Calculated properties

Compound	Symmetry	Theory	Result
CaPt5	P6/mmm	DFT (PBE)	cell volume 111.2 Å³; number of atoms in the cell 6
PtCd2O4	Pbam	MACE-MPA-0 (machine-learned potential)	volume of the conventional unit cell (14 atoms) 180.6 Å³
Ir2Ca2B	C2/c	r2SCAN meta-GGA	cell volume (20 atoms) 360.4 Å³; volume per atom 18.02 Å³
MgAg2Sc	Fm-3m	DFT (PBEsol)	cell volume V 294.6 Å³; number of formula units Z 4; volume per atom 18.41 Å³
Pd6TiZr	P63/mmc	DFT (PBEsol)	cell volume 241.0 Å³; number of formula units Z 2; volume per atom 15.06 Å³
LiNbO3-type ZnGeO3	-	HSE06 hybrid DFT	unit cell volume (hexagonal axes, 30 atoms) 284.1 Å³
CuAg3Se2	Ibam	r2SCAN meta-GGA	unit cell volume (24 atoms) 488.6 Å³
Cu2GeS3	Imm2	DFT (PBEsol)	conventional cell volume 215.7 Å³; number of formula units Z 2; volume per atom 17.97 Å³